Simulation summary

PtTeSe in P3m1 by r2SCAN+rVV10 -> mean Bader basin volume (Pt) 19.7 Å³, mean Bader basin volume (Te) 25.4 Å³, mean Bader basin volume (Se) 22.8 Å³
ordered AgGaS₁.₅Te₀.₅ in No. 5 by HSE06 hybrid DFT -> shortest distance from Te to its first shell of neighbours 2.592 Å, longest distance from Te to its first shell of neighbours 2.780 Å